Calculated properties

| crystal | space group | theory | remark | result |
|---|---|---|---|---|
| melilite-type Ba2CoGe2O7 | - | r²SCAN+U and HSE06 | - | C11 126 GPa; C12 69.6 GPa; C13 57.8 GPa; C33 124 GPa; C44 34.0 GPa; C66 38.2 GPa |
| orthorhombic H12Li4N6Zn | C2221 | DFT (r2SCAN) | - | C44 16.9 GPa; C55 13.7 GPa; C66 15.9 GPa |
| monoclinic AgBiZn | C2/m | r²SCAN+rVV10 | - | C11 91.8 GPa; C12 52.0 GPa; C13 47.1 GPa; C22 114 GPa; C23 45.9 GPa; C33 57.6 GPa |
| hexagonal rubidium magnesium chloride | P63/mmc | r²SCAN+rVV10 | - | C11 52.0 GPa; C12 16.5 GPa; C13 15.3 GPa; C33 64.1 GPa; C44 13.9 GPa |
| tetragonal Ag4GaSc5 | P4/mmm | DFT (r2SCAN) | - | C11 116 GPa; C12 72.5 GPa; C13 75.9 GPa; C33 116 GPa; C44 53.5 GPa; C66 50.2 GPa |
| trigonal Mg2Pt3Zn | P-3m1 | DFT (r2SCAN) | elastically unstable | C11 212 GPa; C12 151 GPa; C13 91.3 GPa; C33 274 GPa; C44 -25.1 GPa; C14 -81.2 GPa |
| CoAsS | P213 | DFT (r2SCAN) | - | C11 344 GPa; C12 42.0 GPa; C44 103 GPa |
| tetragonal Al7Ba2Si | P-4m2 | DFT (r2SCAN) | - | C11 91.9 GPa; C12 34.2 GPa; C13 33.1 GPa; C33 113 GPa; C44 44.8 GPa; C66 34.5 GPa |
| MgPdZn6 | C2/m | DFT (r2SCAN) | elastically unstable | C44 0.9 GPa; C55 23.5 GPa; C66 51.8 GPa; C15 25.1 GPa; C25 1.5 GPa; C35 -5.1 GPa |
| orthorhombic CoNi | Pnma | DFT (r2SCAN) | - | C11 392 GPa; C12 117 GPa; C13 184 GPa; C22 426 GPa; C23 131 GPa; C33 341 GPa |
| tetragonal Ga2MnNiRh4 | P4/mmm | DFT (r2SCAN) | - | C11 361 GPa; C12 113 GPa; C13 160 GPa; C33 308 GPa; C44 123 GPa; C66 74.4 GPa |
| orthorhombic BaCuZn2 | Cmcm | DFT (r2SCAN) | - | C44 12.3 GPa; C55 37.9 GPa; C66 9.2 GPa |
| monoclinic potassium lutetium double phosphate | P21/m | DFT (r2SCAN) | - | C44 40.9 GPa; C55 34.7 GPa; C66 25.3 GPa; C15 2.3 GPa; C25 4.5 GPa; C35 6.5 GPa |
| monoclinic O22V9 | P21/m | r²SCAN+U | - | C11 137 GPa; C12 75.8 GPa; C13 19.7 GPa; C22 268 GPa; C23 43.5 GPa; C33 86.6 GPa |
| tetragonal AlGeZr4 | P4/mcc | DFT (r2SCAN) | - | C11 180 GPa; C12 74.1 GPa; C13 76.3 GPa; C33 221 GPa; C44 95.3 GPa; C66 69.1 GPa |
| monoclinic O33Ta12W | C2 | DFT (r2SCAN) | - | C46 2.2 GPa |
| VB2O4 | C2/c | r²SCAN+U | - | C11 359 GPa; C12 123 GPa; C13 95.7 GPa; C22 329 GPa; C23 142 GPa; C33 422 GPa |
| monoclinic IrLaO6Sr2 | C2/m | DFT (r2SCAN) | - | C46 -20.0 GPa |
| HfZrO | P21/c | DFT (r2SCAN) | - | C44 111 GPa; C55 116 GPa; C66 110 GPa; C15 -1.0 GPa; C25 -1.1 GPa; C35 1.9 GPa |
| monoclinic Mn3Sc2W | C2/m | DFT (r2SCAN) | - | C46 10.3 GPa |
| monoclinic AlO4W | C2/m | r²SCAN+U | - | C11 387 GPa; C12 158 GPa; C13 227 GPa; C22 532 GPa; C23 154 GPa; C33 403 GPa |
| tetragonal RuSb2Sc | P4/nmm | DFT (r2SCAN) | - | C11 162 GPa; C12 88.6 GPa; C13 51.4 GPa; C33 133 GPa; C44 32.7 GPa; C66 67.4 GPa |
| HfNi2B2 | I4/mmm | DFT (r2SCAN) | - | C11 401 GPa; C12 186 GPa; C13 164 GPa; C33 456 GPa; C44 181 GPa; C66 199 GPa |
| shandite-type Co3S2Sn2 | - | DFT (r2SCAN) | - | C11 184 GPa; C12 79.0 GPa; C13 66.1 GPa; C33 226 GPa; C44 71.9 GPa; C14 -8.8 GPa |
| rhombohedral Ag6F12Rh | R-3 | DFT (r2SCAN) | - | C11 84.7 GPa; C12 57.4 GPa; C13 54.4 GPa; C33 80.9 GPa; C44 11.0 GPa; C14 0.5 GPa |
| triclinic H10Mn3N4O2S8Sb4 | P-1 | r²SCAN+rVV10 | - | C44 25.9 GPa; C55 11.6 GPa; C66 9.0 GPa; C14 -0.1 GPa; C15 -4.7 GPa; C16 -0.3 GPa |
| BaMnIrO6 | P312 | r²SCAN+U and HSE06 | - | C11 200 GPa; C12 97.5 GPa; C13 62.5 GPa; C33 122 GPa; C44 35.8 GPa; C15 -15.9 GPa |
| orthorhombic AsAuS | Pca21 | r²SCAN+rVV10 and r²SCAN | - | C44 44.0 GPa; C55 8.4 GPa; C66 5.1 GPa |
| cubic AlCrFeHf | F-43m | DFT (r2SCAN) | - | C11 238 GPa; C12 78.1 GPa; C44 117 GPa |
| monoclinic Se3Zr2 | P21/m | DFT (r2SCAN) | - | C11 76.7 GPa; C12 23.9 GPa; C13 43.3 GPa; C22 114 GPa; C23 43.5 GPa; C33 111 GPa |
| orthorhombic InSe2Y3 | Immm | r²SCAN+rVV10 | - | C44 28.9 GPa; C55 80.1 GPa; C66 27.8 GPa |
| CaLaAgS3 | Cmcm | DFT (r2SCAN) | - | C44 1.8 GPa; C55 25.1 GPa; C66 24.8 GPa |